At the r²SCAN+D4 level, HCl (P4/nmm) shows an E$_{form}$ of -0.6 eV per atom.

According to DFT-PBE, PtSbS (P2$_{1}$3) has an E$_{form}$ of -0.4 eV per atom.

At the r²SCAN+rVV10 level, KHSO$_{4}$·H$_{2}$O (P1) shows an E$_{form}$ of -1.5 eV per atom.

At the DFT-PBE level, PbSe (I4/m) shows an E$_{form}$ of -0.5 eV per atom. When PbSe (Fm-3m) is measured, the formation enthalpy is -24.6 kcal/mol (298 K).

At the DFT (LDA) level, delafossite CuGaO$_{2}$ (R$\bar{3}$m) (remark: doubtful: it includes the strain energy of another functional's geometry) shows an E$_{form}$ of -1.6 eV per atom.

According to r²SCAN+rVV10, LiInGeTe$_{4}$ (I$\bar{4}$) has an E$_{form}$ of -0.4 eV per atom.

At the DFT-PBEsol level, HfSnS$_{4}$ (Imma) shows an E$_{form}$ of -1.0 eV per atom.

At the DFT-r2SCAN level, ScSn$_{4}$Nb$_{3}$O$_{13}$ (P1) shows an E$_{form}$ of -2.4 eV per atom.

According to DFT-r2SCAN, NaGaSi (P4/nmm) has an E$_{form}$ of -0.1 eV per atom.

According to DFT-r2SCAN, CoFeSe$_{4}$ (P2$_{1}$/c) has an E$_{form}$ of -0.3 eV per atom.

At the r²SCAN+U level, RbNaCoO3 (Cmcm) shows an E$_{form}$ of -1.4 eV per atom.

At the rSCAN level, MoSi$_{3}$C$_{4}$ (P3m1) shows an E$_{form}$ of -0.1 eV per atom.